{"formula": "orthorhombic tridymite (SiO2)", "sg": "C2221", "xc": "non-SCC DFTB (tight binding)", "unit-cell volume [Å³]": 333.7, "number of formula units Z": 8}
{"formula": "lithium osmium oxide LiOsO3", "sg": "R-3c", "xc": "AM05", "unit-cell volume (hexagonal axes, Z = 6) [Å³]": 292.6}
{"formula": "GeF4", "sg": "C2/c", "xc": "r2SCAN+D3(BJ)", "remark": "doubtful", "unit-cell volume (Z = 4) [Å³]": 278.8}
{"formula": "Mn2Fe7Si3", "sg": "Cmcm", "xc": "DFT-r2SCAN", "unit-cell volume [Å³]": 562.6, "number of atoms in the cell": 48}
{"formula": "strontium tantalum oxide Sr4Ta2O9", "sg": "P63/m", "xc": "DFT-PBEsol", "unit-cell volume [Å³]": 463.7, "number of formula units Z": 2}
{"formula": "zirconium rhenium tin sulfide ZrReSn2S8", "sg": "C2/m", "xc": "DFT-HSE06", "unit-cell volume [Å³]": 557.5, "number of atoms in the cell": 24, "volume per atom [Å³]": 23.23}
{"formula": "silver manganese titanium telluride AgMnTiTe4", "sg": "Imma", "xc": "MACE-MPA-0 (machine-learned potential)", "unit-cell volume (28 atoms) [Å³]": 792.0, "volume per atom [Å³]": 28.29}
{"formula": "intermetallic TiMo2Pt2Al3", "sg": "P4mm", "xc": "r2SCAN+SOC", "unit-cell volume [Å³]": 120.6, "number of formula units Z": 1}
{"formula": "Co2PdPtNi5", "sg": "P1", "xc": "DFT-PBEsol", "remark": "doubtful: it relaxed to a cell whose proportions differ from the given one's by over 8%", "unit-cell volume (9 atoms) [Å³]": 103.5}
{"formula": "HgZnSSe", "sg": "P3m1", "xc": "Stillinger-Weber (force field)", "unit-cell volume (8 atoms) [Å³]": 191.1}
{"formula": "In2SeS", "sg": "R3m", "xc": "SevenNet-0+D3(BJ) (machine-learned potential)", "unit-cell volume (hexagonal axes) [Å³]": 337.8, "number of formula units Z": 3}
{"formula": "indium gallium scandium nitride In2Ga3ScN6", "sg": "P3m1", "xc": "PET-OMAD-S (machine-learned potential)", "unit-cell volume (12 atoms) [Å³]": 158.6, "volume per atom [Å³]": 13.22}